Computed values

SrCuMnS$_3$ [P2$_1$/m] by HSE06 → calculated minimum direct energy gap 0.28 eV